Calculated properties

With r2SCAN, we obtain for CoNi15 (space group P4/mmm) a net magnetic moment of 0.8 μB per atom.
Calculations on Y2Cr2C3 (space group C2/m) with r2SCAN yield a net magnetic moment of 0.0 μB per atom.
Calculations on MnFe7N2 (space group I4/mmm) with r2SCAN yield a net magnetic moment of 2.3 μB per atom.
Calculations on Pd6InO8 (space group Fm-3m) with r2SCAN yield a net magnetic moment of 0.0 μB per atom.
With r2SCAN, we obtain for Ti3MnRh4 (space group P4/mmm) a net magnetic moment of 0.0 μB per atom.
With r2SCAN, we obtain for MoAs (space group P-6m2) a net magnetic moment of 0.0 μB per atom.
With r2SCAN+rVV10, we obtain for MnTaNb2S6 (space group Cmc2_1) a net magnetic moment of 0.0 μB per atom.
Calculations on KCuO (space group I4/mmm) with r2SCAN yield a net magnetic moment of 0.0 μB per atom.
With r2SCAN, we obtain for Fe2VSe4 (space group Cm) a net magnetic moment of 0.0 μB per atom.
With r2SCAN, we obtain for HoPtGe2 (space group Immm) (remark: 4f moments left out) a net magnetic moment of 0.0 μB per atom.
Calculations on HfSiF8 (space group R-3m) with r2SCAN+rVV10 yield a net magnetic moment of 0.0 μB per atom.
Calculations on SrBeF4 (space group P2_1/c) with r2SCAN yield a net magnetic moment of 0.0 μB per atom.
Calculations on Sc14HfTi (space group Amm2) with r2SCAN yield a net magnetic moment of 0.5 μB per atom.
Calculations on FeAlGe (space group P4/nmm) with r2SCAN yield a net magnetic moment of 0.0 μB per atom.
Calculations on TlBi7O8Cl8 (space group P4mm) with HSE06+D3 yield a net magnetic moment of 0.0 μB per atom.
With r2SCAN, we obtain for Ca8Al2Ge (space group Immm) a net magnetic moment of 0.1 μB per atom.
With MS-PBEl, we obtain for RhCo5Ni4 (space group P3m1) (-2.25% biaxial strain in the (0001) plane) a net magnetic moment of 1.2 μB per atom.
Calculations on ZrNbTe (space group P4/nmm) with r2SCAN+D4 yield a net magnetic moment of 0.0 μB per atom.
Calculations on Li2Y2USe6 (space group C2/m) with r2SCAN+rVV10 yield a net magnetic moment of 0.0 μB per atom.
Calculations on ZrTiPd2 (space group P2_1/m) with r2SCAN yield a net magnetic moment of 0.0 μB per atom.
Calculations on Sc4Cr2Si3C3 (space group C2/c) with r2SCAN yield a net magnetic moment of 0.0 μB per atom.
Calculations on NaLiPaSe3 (space group P2_1/m) with r2SCAN+rVV10 yield a net magnetic moment of 0.0 μB per atom.
With PBEsol, we obtain for La3Mg4Tb (space group P4/mmm) a net magnetic moment of 0.7 μB per atom.
With r2SCAN+U, we obtain for AcCoIrO6 (space group P312) a net magnetic moment of 0.0 μB per atom.